Simulation summary

[r²SCAN + spin-orbit coupling] ScFe2Ge2 (Pbcm): orbital moment per Sc atom (M ∥ c) = 0.000 μ_B, mL(Sc) with spins along the a direction = -0.005 μ_B